First-principles data

1. YGdO2Te in I4mm, no. 107: r2SCAN mean spins with what they induce (Gd) 7 μB